* Y$_2$IrNi intermetallic (space group No. 38), (010) surface, film 7.7 angstroms in thickness: MGGAC WF 3.29 eV
* Cr$_2$Ga intermetallic (space group No. 164), (01$\bar{1}$2) surface: r2SCAN+rVV10 WF 4.16 eV
* Y6Mg5Bi (space group Immm), (001) surface, ending in Y2MgBi over Y2Mg: DFT-r2SCAN WF 3.64 eV
* rock-salt ZrC (space group Fm-3m), (100) surface: DFT-r2SCAN WF 4.10 eV [expt.: ZrC (Fm-3m): work function = 3.8 eV]
* (311) C15 HfCo$_2$ surface (space group No. 227): DFT-r2SCAN WF 4.24 eV
* TiCoPt (space group Cmcm), (010) surface: DFT-r2SCAN WF 4.68 eV
* Pt$_3$In$_7$ intermetallic (space group No. 229), (100) surface, outermost layer Pt$_4$In$_4$, subsurface PtIn$_4$: DFT-r2SCAN WF 4.37 eV
* Mg6SnO3 (space group P-3m1), (01-14) surface: DFT-r2SCAN WF 3.04 eV
* MnCu$_7$ intermetallic (space group No. 225), (100) surface, outermost layer MnCu$_3$, subsurface 4 Cu: DFT-r2SCAN WF 4.20 eV
* Nb$_2$Pt intermetallic, film, in (101) orientation,, about 12 Å thick, with tantalum in place of the outermost niobium: HSE12s WF 4.53 eV
* KAu$_3$Sn$_3$ intermetallic (space group No. 59), (100) surface, film 7.0 angstroms in thickness: DFT-HSE06 WF 3.61 eV
* yttrium ruthenium rhodium boride (YRu$_2$RhB$_2$) (space group No. 65), (110) surface, outermost layer YRu, subsurface B: DFT-r2SCAN WF 3.95 eV
* BaZn intermetallic, film, in (110) orientation,, with a thickness of about 11 Å: MS-PBEl WF 2.31 eV
* sodium palladium oxide (Na$_3$Pd$_2$O$_4$) (space group No. 63), (010) surface: DFT-r2SCAN WF 3.35 eV
* SnV6O12 (space group R-3), (01-12) surface: DFT-r2SCAN WF 5.01 eV
* Mn$_3$Ga$_4$ intermetallic (space group No. 12), (31$\bar{1}$) surface: DFT-r2SCAN WF 4.33 eV
* TiNiCuAl intermetallic, film, in (110) orientation,, about 8 Å thick, with iridium in place of the outermost aluminum: DFT-HSE06 WF 4.74 eV
* (010) ordered Zr$_{0.5}$Ti$_{0.5}$PtSi surface (space group No. 26), film 22.3 angstroms in thickness: DFT-HSE06 WF 3.79 eV
* YbB4 (space group P4/mbm), (221) surface: r2SCAN+rVV10 WF 3.77 eV
* Ag8In (space group I4/mmm), (411) surface: DFT-r2SCAN WF 4.28 eV
* WRh$_3$ intermetallic (space group No. 59), (100) surface, film 6.5 angstroms in thickness: DFT-PBEsol WF 5.24 eV
* NiPt3 (space group Cmmm), (001) surface, ending in NiPt over 2 Pt: DFT-r2SCAN WF 4.85 eV
* (111) L12 NdPt$_3$ surface: DFT (LDA) WF 4.37 eV
* (11$\bar{2}$0) Mg$_2$Ti$_4$CN surface (space group No. 164), film 7.6 angstroms in thickness: DFT (LDA) WF 3.36 eV